Computed values

Ag (111) coating on ZrSi (111) | r2SCAN+rVV10 | interface separation energy: 2.28 J m⁻² | min(W_sep, 2γ_metal): 2.28 J m⁻² | contact angle (CA): 33 ° | interfacial distance: 1.46 angstrom
cubic Pt (100)/hexagonal WC (10-10) junction, fit 3 | r2SCAN+rVV10 | work of separation per unit area: 5.53 J m⁻² | minimum distance across the interface d_min: 2.16 angstrom | contact potential difference: 0.279 eV
rhombohedral RbSmSe2 (10-14)/cubic CdTe (110) junction | r2SCAN+rVV10 | work of separation per unit area: 0.38 J m⁻² | minimum distance across the interface d_min: 2.70 angstrom | interfacial dipole energy: -0.77 eV
hexagonal Pr (0001)/monoclinic Ba2ZnO3 (001) junction | r2SCAN+rVV10 (remark: this method failed a lab check: work of separation) | work of separation per unit area: 1.19 J m⁻²
P-3m1 PtSe2(0001) on P63/mmc Ti3Al(0001) | r2SCAN+rVV10 | work of separation per unit area: 2.13 J m⁻² | minimum distance across the interface d_min: 2.40 angstrom | contact potential difference: 0.61 eV
P63mc CuI(11-20) on Fm-3m LiCl(100) | r2SCAN+rVV10 | work of separation per unit area: 0.18 J m⁻² | minimum distance across the interface d_min: 3.29 angstrom | interfacial dipole energy: -0.12 eV
cubic YH2 (111)/hexagonal Nb2AlC (0001) junction | r2SCAN+rVV10 | work of separation per unit area: 2.49 J m⁻² | minimum distance across the interface d_min: 1.99 angstrom | contact potential difference: -1.82 eV
cubic Ag (111)/rhombohedral KLaTe2 (10-14) junction | r2SCAN+rVV10 (remark: this method failed a lab check: work of separation) | work of separation per unit area: 0.82 J m⁻²
cubic KI (110)/hexagonal K3As (0001) junction, fit 2 | r2SCAN+rVV10 | work of separation per unit area: 0.333 J m⁻² | minimum distance across the interface d_min: 3.20 angstrom | interfacial dipole energy: 0.260 eV
F-43m ZnTe(110) on P42/nmc ZrO2(100) | r2SCAN+rVV10 | work of separation per unit area: 0.59 J m⁻² | minimum distance across the interface d_min: 1.96 angstrom | interfacial dipole energy: 1.22 eV
tetragonal FePt (001)/tetragonal InGaP2 (112) [zincblende (110)] junction | r2SCAN+rVV10 (remark: this method failed a lab check: work of separation) | work of separation per unit area: 2.62 J m⁻²
Pbcn W2C(101) on C2/m Ni3Sn4(20-1) | r2SCAN+rVV10 | work of separation per unit area: 3.26 J m⁻² | minimum distance across the interface d_min: 2.01 angstrom | contact potential difference: 0.08 eV
cubic CeO2 (110)/orthorhombic LaGaO3 (001) junction | r2SCAN+rVV10 | work of separation per unit area: 1.52 J m⁻² | minimum distance across the interface d_min: 2.29 angstrom | interfacial dipole energy: -1.54 eV
rhombohedral BaNiF6 (11-20)/hexagonal WSe2 (0001) junction | r2SCAN+rVV10 | work of separation per unit area: 0.380 J m⁻² | minimum distance across the interface d_min: 2.83 angstrom | interfacial dipole energy: 2.04 eV
cubic TiC (100)/orthorhombic WTe2 (001) junction | r2SCAN+rVV10 | work of separation per unit area: 0.54 J m⁻² | minimum distance across the interface d_min: 2.95 angstrom | contact potential difference: -0.10 eV
Ni (001) coating on BaWO4 (001) | r2SCAN+rVV10 (remark: this method failed a lab check: a work of adhesion's change between two substrates) | interface separation energy: 0.99 J m⁻² | min(W_sep, 2γ_metal): 0.99 J m⁻² | contact angle (CA): 131 °